Computed values

We ran EAM (force field) on L12 NiAu3 (Pm-3m, #221) and found that its unit cell volume is 62.37 Å³ and its number of formula units Z is 1.

When Y2Co3Al (R-3m) is calculated with PET-OMat-S (machine-learned potential), the unit cell volume (hexagonal axes) is 288.5 Å³ and the number of atoms in the cell is 18.

We ran TPSS on Al3InSb3N (R3m, #160) and found that its unit cell volume (hexagonal axes, Z = 3) is 593.8 Å³.

We ran DFT-LDA on RuRh3 (Pm-3m) and found that its unit cell volume (4 atoms) is 52.89 Å³.

When HgTl6 (R-3) is calculated with r2SCAN meta-GGA, the unit cell volume (hexagonal axes) is 618.9 Å³ and the number of formula units Z is 3.

We ran DFT-LDA on BeSnS2 (P3m1, #156) and found that its unit cell volume is 83.20 Å³ and its number of atoms in the cell is 4.

We ran WC on WBO4 (I-4, #82) and found that its unit cell volume (Z = 2) is 187.2 Å³.

When Co2Si (Pnma) is calculated with BEEF-vdW, the unit cell volume is 129.1 Å³ and the number of formula units Z is 4.

When YAlN2 (R-3m, #166) is calculated with PET-MAD-S 1.6 (machine-learned potential), the unit cell volume (hexagonal axes, 12 atoms) is 136.5 Å³.

When Tl2Cu2SnS4 (Ibam, #72) is calculated with r2SCAN meta-GGA, the unit cell volume is 828.4 Å³, the number of atoms in the cell is 36 and the volume per atom is 23.01 Å³.

We ran MS1 on Hf3P4 (I-43d, #220) and found that its unit cell volume (Z = 4) is 473.2 Å³.

We ran r2SCAN meta-GGA on Sc4Os7Ge6 (Im-3m, #229) and found that its unit cell volume is 537.9 Å³ and its number of atoms in the cell is 34.